{"formula": "V2MoRh", "sg": "P4/mmm", "xc": "DFT (r2SCAN)", "Vzz at the V nucleus [×10²¹ V/m²]": 0.40, "EFG asymmetry (V)": 0.00, "V quadrupolar coupling magnitude [MHz]": 0.505, "highest NQR transition frequency for V [MHz]": 0.108, "Vzz at the Mo nucleus [×10²¹ V/m²]": 6.93, "EFG asymmetry (Mo)": 0.00}
{"formula": "rhombohedral Ge2 La2 Se1", "sg": "R-3m", "case": "[0001], [11-20] shear strain component = +2.25%", "xc": "PET-OMat-S (machine-learned potential)", "softest optical mode frequency at q = 0 (negative if unstable) [cm-1]": 82.66}
{"formula": "tetragonal MoPt6Al intermetallic", "sg": "P4/mmm", "xc": "DFT (r2SCAN)", "T_ord (mean field) [K]": 358, "Curie–Weiss θ [K]": 358, "spin wave (SW) bandwidth WSW [meV]": 233}
{"formula": "Be3SiP2S2", "sg": "P-4m2", "xc": "r2SCANh", "formation energy [eV atom⁻¹]": -0.83}